Sc2Cu2Al2InSn in Cmmm (+2.25% biaxial strain in the (100) plane) was studied in DFT (PBEsol), where its calculated band gap equals 0.00 eV.